DFT results

Compound & Space group & Functional & Unit cell volume [Å³] & Number of atoms in the cell \\
\hline
Co2FeAl & Fm-3m & GGA-PBE & 185.3 & 16 \\